1. trigonal SnW3S5Se3 (space group #156): PBE+D3(BJ) cell volume V 232.1 Å³, number of atoms in the cell 12
2. orthorhombic Mo5Sc (space group #65): HSE03+SOC unit cell volume (12 atoms) 192.5 Å³